With r²SCAN, we obtain for Al2 Pd2 Zn1 [P3̄m1] a shear modulus of elasticity of 52.9 GPa, a Young's modulus of 140 GPa, a Poisson's ratio of 0.33, a density of 6.95 g/cc, a B of 135 GPa and a universal anisotropy of 0.47.
With PBEsol, we obtain for AuSnSb [P213] an a-axis length of 6.631 Å, a density of 9.965 g/cc and an average nearest-neighbor distance of 2.748 Å.
Calculations on V2FeNi3 [P4/mmm] with r²SCAN yield a mean atomic volume of 11.4 Å³ per atom.
Calculations on Br1 Cr1 Li6 O5 [I4̄m2] with HSE06 yield a computed minimum direct band gap of 2.46 eV.